Simulation summary

Compound, Symmetry, Theory, Result
Mg2AgSb, Fm-3m, LDA, volume of the unit cell 322.8 Å³; number of formula units Z 4
Zr2Se2S, C2/m, r2SCAN, unit cell volume 445.0 Å³; number of atoms in the cell 20
Mg3CdSe4, P-4m2, r2SCAN, volume of the unit cell 215.3 Å³; number of formula units Z 1
Mn5H2F8, I41md, r2SCAN+U, volume of the conventional unit cell (Z = 8) 1529 Å³